Within DFT-PBEsol, W is found to have a unit cell volume of 31.36 Å³, a number of atoms in the cell of 2 and a volume per atom of 15.68 Å³. ordered GaTe₀.₅Se₀.₅ [No. 10] was studied in rev-vdW-DF2, where its unit cell volume (8 atoms) equals 224.0 Å³ and its volume per atom equals 28.00 Å³. KBe₂F₅ [No. 150] was studied in r²SCAN+rVV10, where its unit cell volume equals 99.60 Å³ and its number of formula units Z equals 1. HfTe₅ [No. 63] was studied in r²SCAN+rVV10, where its unit cell volume (24 atoms) equals 807.1 Å³ and its volume per atom equals 33.63 Å³. Within r²SCAN+rVV10, Nb₉Se [No. 63] is found to have a unit cell volume (40 atoms) of 712.8 Å³ and a volume per atom of 17.82 Å³. K₂Na₄Ca₁₈O₂₁ [No. 164] was studied in r²SCAN+rVV10, where its unit cell volume equals 654.8 Å³, its number of atoms in the cell equals 45 and its volume per atom equals 14.55 Å³. Sc₂MgCu₃ [No. 123] was studied in DFT (r2SCAN), where its unit cell volume equals 98.76 Å³ and its number of formula units Z equals 1. Within r²SCAN+rVV10, Fr₂HgPdCl₆ [No. 139] is found to have a unit cell volume (20 atoms) of 590.6 Å³ and a volume per atom of 29.53 Å³. Within optB88-vdW, thio-LISICON Li₄GeS₄ is found to have a unit cell volume (Z = 4) of 670.7 Å³. Al₂SbBi [No. 160] was studied in MACE-MPA-0 (machine-learned potential), where its unit cell volume (hexagonal axes) equals 377.4 Å³, its number of formula units Z equals 3 and its volume per atom equals 31.45 Å³. CsNdZnTe₃ [No. 63] was studied in DFT (r2SCAN), where its unit cell volume (24 atoms) equals 925.7 Å³. Within DFT (r2SCAN), PtTlPb [No. 216] is found to have a unit cell volume (12 atoms) of 301.0 Å³.